linear response in r²SCAN predicts that Mo4TcSiB2 in Fmm2 has an electron-phonon coupling λ of 0.94.
linear response in r²SCAN predicts that Hf4ZrC5 in I4/m has an electron-phonon coupling λ of 0.19.
linear response in r²SCAN gives Ti6ON in P-31c, #163 an electron-phonon coupling λ of 0.53.
linear response in PBEsol gives Ti3P-type Nb3Si in P42/n an electron-phonon coupling λ of 0.40.
linear response in PBEsol predicts that HfNb2C3 in P-3m1, #164 has an electron-phonon coupling λ of 0.58.
linear response in r²SCAN gives ScMoC2 in P63/mmc, #194 an electron-phonon coupling λ of 2.71.